PbCd2S3 (Imm2) / GGA-PBEsol / unit cell volume (Z = 2) 331.7 Å³